crystal & space group & theory & elastic Debye temperature [K] \\
\hline
orthorhombic HfV$_3$C$_4$ & Pmm2 & GGA-PBEsol & 450.4 \\